At the DFT (PBE) level, BeZnO2 in I-42d shows a volume of the unit cell (Z = 4) of 148.3 Å³.

At the r2SCAN meta-GGA level, Li2Mg11Cd4Ge2Te18 in C222 shows a volume of the unit cell (74 atoms) of 2493 Å³.

According to r2SCAN+rVV10, wurtzite AlP in P63mc has a volume of the unit cell of 81.84 Å³ and a number of formula units Z of 2.

At the r2SCAN meta-GGA level, Fe3Pt in I4/mmm shows a volume of the unit cell of 210.4 Å³ and a number of formula units Z of 4.

At the DFT-LDA level, Sc6Bi2SbSe3 in C2/m shows a volume of the unit cell of 524.4 Å³ and a number of atoms in the cell of 24.

At the r2SCAN meta-GGA level, Pb3Sn2S4Se in R3m shows a volume of the unit cell (hexagonal axes) of 790.6 Å³ and a number of formula units Z of 3.

According to DFT (PBEsol), Ca4BiTe2Br in Cccm has a volume of the unit cell (Z = 4) of 994.7 Å³.

At the BEEF-vdW level, Ga3AlPBi3 in Pmm2 shows a volume of the unit cell of 243.3 Å³ and a number of formula units Z of 1.

According to r2SCAN meta-GGA, CoAlB3O7(OH) in Fmm2 has a volume of the unit cell (Z = 8) of 791.8 Å³.

At the r2SCAN+rVV10 level, BaCd2SbP in P3m1 shows a volume of the unit cell of 143.6 Å³ and a number of formula units Z of 1.

At the PET-OMat-S (machine-learned potential) level, Ta3Ti5Si8 in Pmm2 shows a volume of the unit cell (16 atoms) of 245.1 Å³ and a volume per atom of 15.32 Å³.

According to r2SCAN+U, Li2CrO3 in Immm has a volume of the unit cell of 96.84 Å³ and a number of atoms in the cell of 12.

According to SG4, CdIn2SiAs4 in I-42m has a volume of the unit cell (16 atoms) of 413.0 Å³ and a volume per atom of 25.81 Å³.

At the r2SCAN meta-GGA level, Mn5Fe13Ga7Ge3 in Pmm2 shows a volume of the unit cell (28 atoms) of 358.7 Å³.

According to BEEF-vdW, TiW2 in P6_3/mmc has a volume of the unit cell (12 atoms) of 209.6 Å³.

At the r2SCAN meta-GGA level, YNbN2 in I4_1/amd shows a volume of the unit cell of 197.6 Å³ and a number of atoms in the cell of 16.

At the N12 level, HfTa2AlC4 in P1 shows a volume of the unit cell (Z = 2) of 171.0 Å³ and a volume per atom of 10.68 Å³.

At the MACE-MPA-0 (machine-learned potential) level, Rh2Ni in P-3m1 shows a volume of the unit cell (3 atoms) of 39.87 Å³ and a volume per atom of 13.29 Å³.

According to r2SCAN meta-GGA, Ca2Ta2O7 in Cmcm has a volume of the unit cell (Z = 4) of 587.8 Å³.

According to DFT-LDA, Ta3NbN4Br4 in P3m1 has a volume of the unit cell of 197.5 Å³ and a number of formula units Z of 1.

At the r2SCAN meta-GGA level, Ni3Ag2CuSn2 in Pmm2 shows a volume of the unit cell of 118.2 Å³ and a number of formula units Z of 1.

According to r2SCAN meta-GGA, Pd13Zn3 in Amm2 has a volume of the unit cell of 467.8 Å³ and a number of atoms in the cell of 32.

At the DFT (PBEsol) level, Ag4OSe in P4mm shows a volume of the unit cell of 121.1 Å³ and a number of formula units Z of 1.

At the r2SCAN meta-GGA level, Ti8C3N3S2 in P-3m1 shows a volume of the unit cell (Z = 1) of 176.0 Å³.